DFT results

DFT (r2SCAN) run on AcI3 (P63/m) finished: unit-cell volume (8 atoms) = 345.8 Å³
MACE-MPA-0 (machine-learned potential) run on PtNi3 (P2/m, monoclinic) finished: cell volume V = 50.08 Å³, number of atoms in the cell = 4, volume per atom = 12.52 Å³
DFT (LDA) run on Al3PSb2 (Imm2, orthorhombic) finished: unit cell volume = 303.2 Å³, number of atoms in the cell = 12
hybrid DFT (HSE06) run on KNa2TlBr4 (P2/m) finished: unit cell volume (Z = 1) = 257.0 Å³, volume per atom = 32.12 Å³